Simulation summary

formula & symmetry & method & calculated band gap [eV] \\
\hline
FeAsP & Pmn2$_{1}$ & hybrid DFT (HSE06) & 1.41 \\
LiNbPt2 & P4/mmm & WC & 0.00 \\